Simulation summary

Within DFT (r2SCAN), Pt3Rh3V2 (space group P-6m2, No. 187) is found to have a Curie-Weiss temperature θCW of 112 K. GaLaOS2 (space group Pca21, No. 29) was studied in DFT (r2SCAN), where its EFG tensor eigenvalue Vzz for La equals 12.4 ×10²¹ V/m², its quadrupole asymmetry parameter for lanthanum equals 0.03, its La NQCC (absolute value) equals 61.5 MHz, its La NQR frequency ν_NQR (highest line) equals 13.2 MHz, its EFG tensor eigenvalue Vzz for Ga equals -9.31 ×10²¹ V/m² and its quadrupole asymmetry parameter for gallium equals 0.23. Within r2SCAN+rVV10, the MoC(10-10)/TiC(100) interface is found to have an ideal work of separation of 3.46 J/m², a minimum distance across the interface d_min of 1.48 angstrom and a contact potential of 0.687 eV. Within r2SCAN+U, MnFe3V2P6O24 (space group P1, No. 1) is found to have a modulus of rigidity of 47.6 GPa, a Young's modulus E of 129 GPa, a ν of 0.36, a D_calc of 3.48 g/cm³, a bulk modulus under hydrostatic loading of 150 GPa and a universal anisotropy factor AU of 1.1.